Computed values

r2SCAN+rVV10 run on Ca3EuO4 (space group R-3m) finished: conventional cell volume (hexagonal axes) = 341.0 Å³, number of formula units Z = 3
GGA-PBE run on cubic perovskite YAlO3 (space group #221) finished: unit cell volume = 51.19 Å³, number of atoms in the cell = 5, volume per atom = 10.24 Å³